## SrVF₄ (C2/c, monoclinic)
r2SCAN+U results
stiffness coefficient c44: 32.9 GPa
stiffness coefficient c55: 23.2 GPa
stiffness coefficient c66: 30.9 GPa
stiffness coefficient c15: 1.6 GPa
stiffness coefficient c25: 1.4 GPa
stiffness coefficient c35: 0.6 GPa